Calculated properties

Formula	Symmetry	Case	Functional	Cleavage energy [J m⁻²]
1T-SnSe2	P-3m1	sheet, 2 layers	DFT-LDA	0.2
ordered InSe0.5S0.5	P-3m1	two-dimensional (2D) nanosheet, layer count 2	PBE+D3(BJ)	0.3
ordered In0.5Ga0.5Se	R3m	two-dimensional (2D) nanosheet, layer count 4	BLYP+D3(BJ)	0.6
WSTe	P63mc	sheet, 2 layers	PBE+D3(BJ)	0.8